Simulation summary

Crystal, Symmetry, Case, Functional, Remark, Result, observed
NbAgAu, P63/mmc, -, HSE06 hybrid DFT, -, density of states within about 0.2 eV of the Fermi level 0.310 states/eV per atom; shear modulus (Hill average) 70.52 GPa; Young's modulus (Hill average) 185.7 GPa; elastic constant C11 289.7 GPa; elastic constant C12 130.8 GPa; elastic constant C13 69.84 GPa, -
Ca3Co4Ga2, "C2/m, No. 12", "(010) surface plane, 4.1 Å film", DFT (PBEsol), -, density of states within about 0.2 eV of the Fermi level 1.010 states/eV per atom; spin polarisation near the Fermi level -47.27 %; largest spin moment on one atom 1.382 μB, -
Co2Pt, "P-3m1, No. 164", -, r2SCAN meta-GGA, -, density of states within about 0.2 eV of the Fermi level 0.698 states/eV per atom; mean Fermi velocity 4.538 10⁵ m/s; spin polarisation near the Fermi level -59.22 %; largest spin moment on one atom 2.064 μB, -
WPtAu, P4/nmm, "(100) surface, 4.2 Å film", HSEsol, doubtful, density of states within about 0.2 eV of the Fermi level 0.400 states/eV per atom, -
GeTe2, "I4/mmm, No. 139", on the lattice of SnTe2, r2SCAN+SOC, -, density of states within about 0.2 eV of the Fermi level 0.450 states/eV per atom, -
ZrMo2Se4Te2, "Cm, No. 8", -, r2SCAN meta-GGA, -, density of states within about 0.2 eV of the Fermi level 0.467 states/eV per atom, -
Pt2MgGa, "P4/mmm, No. 123", on the lattice of Pt2AgGa, DFT (PBEsol), -, density of states within about 0.2 eV of the Fermi level 0.245 states/eV per atom, -
V4AgS8, "I-4m2, No. 119", "(001) surface plane, 9.6 Å film", DFT (PBEsol), -, density of states within about 0.2 eV of the Fermi level 0.569 states/eV per atom; spin polarisation near the Fermi level -15.26 %; largest spin moment on one atom 0.539 μB, -
HfNbPd4, "Pmmm, No. 47", -, DFT (PBEsol), -, "density of states within about 0.2 eV of the Fermi level 0.461 states/eV per atom; shear modulus (Hill average) 60.43 GPa; Young's modulus (Hill average) 164.6 GPa; Drude plasma energy (mean over directions) 4.030 eV; resistivity times mean free path, ρλ (mean over directions) 17.19 10⁻¹⁶ Ω m²; Poisson's ratio (Hill average) 0.362", -
Mg2Ir3Zn3, "Amm2, No. 38", "(010) surface plane, 17.8 Å film", DFT-LDA, -, density of states within about 0.2 eV of the Fermi level 0.513 states/eV per atom, -
Ge4Si3C, "Pm, No. 6", -1.2% biaxial strain in the (100) plane, optB88-vdW, -, density of states within about 0.2 eV of the Fermi level 0.124 states/eV per atom, -
MgPd3Ag2, "P-3m1, No. 164", -, r2SCAN meta-GGA, -, density of states within about 0.2 eV of the Fermi level 0.192 states/eV per atom, -
CaIrB, "P-6m2, No. 187", -, DFT (PBEsol), -, density of states within about 0.2 eV of the Fermi level 0.338 states/eV per atom; mean Fermi velocity 5.512 10⁵ m/s; shear modulus (Hill average) 42.16 GPa; Young's modulus (Hill average) 113.6 GPa; elastic constant C11 241.2 GPa; elastic constant C12 167.7 GPa, -
1T-TiSe2, P-3m1, -, HSE06 hybrid DFT, -, density of states within about 0.2 eV of the Fermi level 0.091 states/eV per atom, -
hexagonal Laves phase ZrV2, -, "(10-10) surface plane, 4.5 Å film", r2SCAN meta-GGA, -, density of states within about 0.2 eV of the Fermi level 1.282 states/eV per atom, -
VB, "Pnma, No. 62", -, DFT (PBEsol), -, density of states within about 0.2 eV of the Fermi level 0.266 states/eV per atom, -
WCu8, "I4/mmm, No. 139", -, r2SCAN meta-GGA, -, density of states within about 0.2 eV of the Fermi level 0.442 states/eV per atom, -
LuCu2Si2, I4/mmm, -, HSE06 hybrid DFT, -, density of states within about 0.2 eV of the Fermi level 0.162 states/eV per atom, -
MoS2, "P63mc, No. 186", -, r2SCAN+rVV10, -, density of states within about 0.2 eV of the Fermi level 0.380 states/eV per atom, -
Ta3Ti2W3, "Immm, No. 71", -, BLYP, -, density of states within about 0.2 eV of the Fermi level 1.074 states/eV per atom, -
BiGaSeTe2, R-3m, -, DFT-LDA, -, density of states within about 0.2 eV of the Fermi level 0.102 states/eV per atom, -
ScAuPtZn, "F-43m, No. 216", -, LAK, -, density of states within about 0.2 eV of the Fermi level 0.430 states/eV per atom; mean Fermi velocity 8.480 10⁵ m/s, -
CrMn3Ni2, "Amm2, No. 38", -, DFT-LDA, -, density of states within about 0.2 eV of the Fermi level 1.315 states/eV per atom, -
In2TiH6, "C2/m, No. 12", -, r2SCAN meta-GGA, -, density of states within about 0.2 eV of the Fermi level 0.271 states/eV per atom, -
La2CuC, "Immm, No. 71", on the lattice of La2RuC, r2SCAN meta-GGA, -, "density of states within about 0.2 eV of the Fermi level 0.697 states/eV per atom; mean Fermi velocity 3.416 10⁵ m/s; Drude plasma energy (mean over directions) 3.207 eV; resistivity times mean free path, ρλ (mean over directions) 20.52 10⁻¹⁶ Ω m²", -
RhCuAl2, "Pmmm, No. 47", on the lattice of AgCuAl2, WC, -, density of states within about 0.2 eV of the Fermi level 0.344 states/eV per atom; mean Fermi velocity 7.590 10⁵ m/s, -
URhAl, "P-62m, No. 189", +1.5% uniaxial strain along [0001], HSE06 hybrid DFT, -, density of states within about 0.2 eV of the Fermi level 0.475 states/eV per atom; spin polarisation near the Fermi level 8.57 %; largest spin moment on one atom 1.986 μB, "unstrained URhAl (ZrNiAl type, P-62m): ordered moment = 0.94 μB (for U, polarized neutron diffraction)"
VP2, "C2/m, No. 12", -, SG4, -, density of states within about 0.2 eV of the Fermi level 0.180 states/eV per atom, -
Ti2CSb, "P63/mmc, No. 194", "(10-10) surface plane, 13.9 Å film", r2SCAN+SOC, -, density of states within about 0.2 eV of the Fermi level 0.763 states/eV per atom, -
W3NbC4, "Cmm2, No. 35", -, mBEEF, -, density of states within about 0.2 eV of the Fermi level 0.359 states/eV per atom, -
ordered W0.5Mo0.5Si, "P-6m2, No. 187", -, DFT (PBEsol), -, density of states within about 0.2 eV of the Fermi level 0.352 states/eV per atom; mean Fermi velocity 4.454 10⁵ m/s; shear modulus (Hill average) 112.2 GPa; Young's modulus (Hill average) 288.3 GPa; elastic constant C11 292.2 GPa; elastic constant C12 142.7 GPa, -
Mg3Pt2Ag, "P4/mmm, No. 123", -, r2SCAN+rVV10, -, density of states within about 0.2 eV of the Fermi level 0.247 states/eV per atom, -